Simulation summary

## PrFe4B4 in P42/n
r²SCAN results
remark: 4f moments left out
total spin moment: 0.00 μB/formula unit

## anti-Ruddlesden-Popper I2Na4O
rev-vdW-DF2 results
total spin moment: 0.00 μB/formula unit

## As2BaS4 in P1, #1
r²SCAN+rVV10 results
total spin moment: 0.00 μB/formula unit

## GePdSc in Pnma, #62
r²SCAN results
total spin moment: 0.00 μB/formula unit

## Cl3CsIn in Fm-3m, #225
rev-vdW-DF2 results
total spin moment: 0.00 μB/formula unit

## DyFePt4 in P-6m2, #187
PBE results
remark: another spin order may be lower
total spin moment: 7.55 μB/formula unit

## Li47NO23Tc in Pm, #6
PBE0 results
remark: the magnetic order is undecided
total spin moment: 3.00 μB/formula unit

## Al3LuO6 in C2/c, #15
r²SCAN results
total spin moment: 0.00 μB/formula unit

## BaMg2O8P2 in P321, #150
r²SCAN results
total spin moment: 0.00 μB/formula unit

## CoF6Hf in C2/m, #12
r²SCAN+U+rVV10 results
total spin moment: 0.00 μB/formula unit

## CoPt7 in I4/mmm, #139
SOGGA results
remark: another spin order may be lower
total spin moment: 3.53 μB/formula unit

## AuBrF in Ibam, #72
r²SCAN+rVV10 results
total spin moment: 0.00 μB/formula unit

## BiGaTe2 in R-3m, #166
r²SCAN+rVV10 results
total spin moment: 0.00 μB/formula unit

## HfCo2Ag in P4/mmm
BLYP results
remark: another spin order may be lower
total spin moment: 0.83 μB/formula unit

## Ge2Mo2Th in Imma, #74
r²SCAN results
total spin moment: 0.00 μB/formula unit

## copper metastannate in R32, #155
RPBE results
remark: doubtful: the run may have ended in a false, metastable or unconverged electronic or spin state
total spin moment: 0.00 μB/formula unit

## Zr5MnAs3 in P63/mcm
r²SCAN results
total spin moment: 1.90 μB/formula unit

## zinc-blende AlP in F-43m
r²SCAN results
total spin moment: 0.00 μB/formula unit

## Mn6Fe5Ge in Cmmm
optPBE-vdW results
remark: another spin order may be lower
total spin moment: 16.83 μB/formula unit

## TiCrAs in P-62m
r²SCAN results
total spin moment: 2.10 μB/formula unit

## Mn2SiN3 in Cmc21
r²SCAN results
total spin moment: 0.00 μB/formula unit

## CdCl6Mo in R-3m, #166
rev-vdW-DF2 results
remark: another spin order may be lower
total spin moment: 2.0 μB/formula unit

## CoV in Pm-3m, #221
LDA results
total spin moment: 1.69 μB/formula unit

## Ag3F14Hf2 in P-1, #2
r²SCAN results
total spin moment: 0.00 μB/formula unit